Computed values

Calculations on Au7 I1 P10 (P-31m) with HSE06 + SOC yield a undoped Seebeck coefficient (600 K) of -222 μV/K and a undoped Seebeck coefficient (900 K) of -209 μV/K.
With r2SCAN, we obtain for a (100)-oriented surface of S1 V1 (Cmcm) (terminated by S over V) a surface energy of 1.31 J/m².
Calculations on n-type conduction in Au2 S3 Sn1 (Cmc21) with HSE06 + SOC yield a highest power factor over relaxation time (300 K) of 12 ×10¹⁰ W/(m K² s), a highest power factor over relaxation time (600 K) of 27 ×10¹⁰ W/(m K² s) and a highest power factor over relaxation time (900 K) of 36 ×10¹⁰ W/(m K² s).
With r2SCAN+U shifted to the HSE06 gap, we obtain for Fr3UF7 (Cm) an onset of direct absorption at 1 per μm of 6.39 eV, a calculated onset above band gap of 2.74 eV, an onset of direct absorption at 10 per μm of 7.13 eV, a direct absorption at 589 nm of 0.00 per μm and an efficiency of an ideal solar cell 0.5 μm thick by direct absorption of 0.0 %.